Computed values

1. Sn5Ge2Si5 [P3m1], neutral Si vacancy (site 3 of 5), 36-atom cell, from the pure elements: LDA (remark: doubtful: it includes the strain energy of another functional's geometry) formation energy 1.60 eV
2. tetragonal Zr2MnPt9 [No. 123], neutral zirconium-on-platinum antisite (site 1 of 4), 24-atom simulation cell, with respect to the elemental phases: SevenNet-0 (machine-learned potential) formation energy -1.29 eV
3. cubic Co4N [No. 221], neutral vacancy on the cobalt sublattice, under Co-rich growth conditions, 1a site at x = 0, y = 0, z = 0: r2SCAN formation energy 0.48 eV
4. RbReO4 [I41/a], neutral Re vacancy, Re-rich: r2SCAN formation energy 10.13 eV
5. hexagonal Bi [No. 194], neutral interstitial bismuth, 32-atom simulation cell, with respect to the elemental phases: PBEsol formation energy 0.34 eV
6. rhombohedral Ca3SbO6 [No. 148], neutral vacancy on the oxygen sublattice, Wyckoff site 18f, x = 0.03, y = 0.19, z = 0.4, O-rich chemical potential: r2SCAN formation energy -0.35 eV
7. cubic KBaTa2O6 [No. 225], neutral vacancy on the tantalum sublattice, 30-atom simulation cell, with respect to the elemental phases: PBEsol formation energy 9.52 eV
8. trigonal Cs2SrMnBr6 [No. 164], neutral vacancy on the cesium sublattice, 30-atom simulation cell, with respect to the elemental phases: HSE06 (remark: doubtful: it includes the strain energy of another functional's geometry) formation energy 4.87 eV
9. trigonal TaCr3Al2C2 [No. 156], neutral oxygen at an interstitial site, 32-atom simulation cell, with respect to the elemental phases: r2SCAN+rVV10 formation energy -2.42 eV
10. tetragonal Sr2Pt3AuAs4 [No. 115], neutral strontium-on-gold antisite, 40-atom simulation cell, with respect to the elemental phases: r2SCAN+SOC (remark: doubtful: it includes the strain energy of another functional's geometry) formation energy -0.49 eV
11. tetragonal MgHfTi2C [No. 123], neutral vacancy on the hafnium sublattice, 30-atom simulation cell, with respect to the elemental phases: r2SCAN-L (remark: doubtful: it includes the strain energy of another functional's geometry) formation energy 3.46 eV
12. monoclinic ordered Cd0.8Zn0.2Se0.2Te0.8 [No. 8], neutral vacancy on the cadmium sublattice (site 2 of 4), 30-atom simulation cell, with respect to the elemental phases: MACE-MPA-0 (machine-learned potential) formation energy 1.46 eV